Task: estimate the r²SCAN result for γ-calcium metaphosphate (Cc, no. 9).
Answer: ωLO,max 1330 cm⁻¹

Q: What does r2SCAN+rVV10 give for a-Si₁₂Te₈₈ (remark: a learned potential made the glass)?
A: The density is 5.26 g/cm3.

Task: estimate the GGA-PBEsol result for Co₂PtAl₃ (P4/mmm, no. 123).
Answer: C33 258.9 GPa, C44 117.6 GPa, polycrystalline Poisson's ratio ν (Hill average) 0.277, aggregate compressional wave velocity VP 6.151 km/s, polycrystalline shear wave velocity 3.418 km/s and Debye temperature derived from elastic moduli 491.2 K

Q: What does r2SCAN+rVV10 give for RbAgSnTe₃ (P2₁/m, no. 11)?
A: The formation energy per atom is -0.47 eV/atom.

Task: estimate the r²SCAN result for NiPdPtGa (Pmmm).
Answer: calculated fundamental gap including spin–orbit effects 0.00 eV

Task: estimate the BEEF-vdW result for Au substituting for Co (next to 2 Co, 4 Fe and 6 Pd) in Fe2Co3Pd3 (P-4m2) (1 in 12).
Answer: density of electronic states g(E) within roughly 0.4 eV on either side of the Fermi level 0.800 states/eV per atom, spin polarization near EF -63.85 %, net spin magnetisation per cell 45.48 Bohr magnetons and maximum site-projected spin moment 3.024 Bohr magnetons

Task: estimate the r²SCAN result for Ru₄RhGa₅ (P4/mmm, no. 123).
Answer: wavelength at the reflectance minimum 620 nm and R at the reflectance dip 32 %

Q: What does r²SCAN give for SrPtGa6 (P4/mmm)?
A: The formation energy per atom is -0.55 eV/atom.

Task: estimate the r²SCAN result for Sc₄GeS₂ (Cmcm, no. 63).
Answer: ratio of the second-largest to the largest principal plasma energy 0.92, fraction of incident solar radiation absorbed by a flat surface 52 %, light transmittance τv of a layer of thickness 10 nm under daylight illumination 37 %, plasmonic figure of merit −ε′/ε″ at 633 nm 0.00, reflectance at 633 nm 39 % and polarised reflectance contrast ΔR at 633 nm 7 points

Task: estimate the r²SCAN result for LaGd2Mg3Pd2Au (Amm2).
Answer: ħω_p 2.34 eV, root mean square (RMS) electron velocity on the Fermi surface 2.62 ×10⁵ m/s, ρλ 25.5 ×10⁻¹⁶ Ω m², lowest free-carrier plasma energy 2.07 eV, maximum plasma frequency 2.56 eV and resistivity–mean free path product along the best axis 23.0 ×10⁻¹⁶ Ω m²

Q: What does r2SCAN+SOC give for lanthanum pentaphosphate (P1, no. 1)?
A: The spin-splitting energy ΔE (VB) is 0.00 meV and the spin-orbit-induced spin splitting in the conduction band is 6 meV.

Task: estimate the r²SCAN result for the neutral O vacancy (VO) in double perovskite Ba₂ZnOsO₆ (under oxygen-rich conditions).
Answer: formation energy E_f 3.16 eV

Task: estimate the rev-vdW-DF2 result for CuSnZn₂O₄ (Imm2, no. 44) (external pressure of 2 GPa).
Answer: maximum first-shell O–neighbour separation r_max 2.209 Å and change in cell volume -8.652 %

Q: What does DD-RSH-CAM give for interstitial H in Mg4TiN4 (P-1)?
A: The charge-state transition level (-1/+1) referenced to the VBM is 2.52 eV and the charge-state transition level (-1/+1) under the CBM is 0.73 eV.

Q: What does r2SCAN with HSE06's shift give for amorphous Sb45Ge21Te26Se8 (remark: a learned potential made the glass)?
A: The refractive index at 1550 nm is 5.399.

Task: estimate the r2SCAN+U result for BaV₃(BO₃)₄ (P1, no. 1).
Answer: bulk modulus K 155 GPa

Q: What does PET-MAD-S 1.6 (machine-learned potential) give for Cu₂HgSnS₃Te (Cm, no. 8)?
A: The formation energy per atom is -0.33 eV/atom.

Task: estimate the r2SCAN+U result for Y₃VO₅(OH)₃ (P2₁/m, no. 11) (calculated at 300 K).
Answer: phonon frequency below which 50% of the heat is carried 62 cm⁻¹

Task: estimate the r²SCAN result for Ti₂Mn₂Ir₂GaGe (P4̄m2, no. 115).
Answer: number of 4p electrons per germanium atom in filled states 3.2 and barycentre of the filled part of the Ge 4p band referenced to the Fermi energy -4.75 eV

Task: estimate the DFT-LDA result for Na₂CdSnS₄ (I4̄, no. 82).
Answer: calculated minimum direct energy gap 1.735 eV

Task: estimate the HSE result for MgAuIn (1 1 0) (F4̄3m, no. 216) (thickness t = 9.1 Å).
Answer: calculated electronic band gap 0.00 eV

Q: What does HSE give for the W-vacancy pair (WMo–VS) in 2H-molybdenum disulfide (P6₃/mmc, no. 194)?
A: The charge-state transition level (-1/0) referenced to the VBM is 0.82 eV and the charge-state transition level (-1/0) under the CBM is 0.62 eV.

Task: estimate the r²SCAN result for the (213) surface of Zr4Al2S (I-42d).
Answer: specific surface energy 1.58 J/m^2

Q: What does r²SCAN give for RhPtCuZn (F4̄3m, no. 216)?
A: The CIE L* is 80, the CIELAB a* is 1, the color parameter b* is 1 and the chroma in the CIE L*a*b* colour space is 2.